First-principles data

orthorhombic Pd3Si (space group Pnma) by r2SCAN meta-GGA => rms atomic displacement of palladium per Cartesian direction at 0 K 0.037 Å, rms atomic displacement of silicon per Cartesian direction at 0 K 0.048 Å
orthorhombic Hf(SO4)2 (space group Pnma) by r2SCAN meta-GGA => rms atomic displacement of hafnium per Cartesian direction at 0 K 0.029 Å, rms atomic displacement of sulfur per Cartesian direction at 0 K 0.038 Å, rms atomic displacement of oxygen per Cartesian direction at 0 K 0.062 Å
rhombohedral KBO2 (space group R-3c) by r2SCAN meta-GGA => rms atomic displacement of potassium per Cartesian direction at 0 K 0.060 Å, rms atomic displacement of boron per Cartesian direction at 0 K 0.059 Å, rms atomic displacement of oxygen per Cartesian direction at 0 K 0.067 Å
hexagonal Ba2RhNbO6 (space group P6_3/mmc) by r2SCAN meta-GGA => rms atomic displacement of barium per Cartesian direction at 0 K 0.036 Å, rms atomic displacement of rhodium per Cartesian direction at 0 K 0.029 Å, rms atomic displacement of niobium per Cartesian direction at 0 K 0.030 Å, rms atomic displacement of oxygen per Cartesian direction at 0 K 0.057 Å